Calculated properties

1. tetragonal Zn2Au9Fe (P4/mmm, tetragonal): MS-B86bl density of states within about 0.4 eV of the Fermi level 0.445 states/eV per atom, spin polarisation near the Fermi level -23.48 %, largest spin moment on one atom 3.125 μB
2. rhombohedral BiGaZn2O6 (R3, rhombohedral): HSE06 calculated band gap 1.97 eV
3. beta-Ga2O3 (C2/m, monoclinic), carbon–aluminum defect pair (CO–AlGa): HSE06 (remark: Al_Ga–C_O(+4) has rearranged away from the named sites) metastable transition level above valence band (+4/+3) 2.32 eV, metastable transition level below conduction band (+4/+3) 1.87 eV
4. NaLiInGe (P-3m1): r2SCAN density 4.16 g/cm³, energy above competing phases 30 meV/atom, cohesive energy 2.51 eV/atom, states at Fermi level 0.09 per eV per atom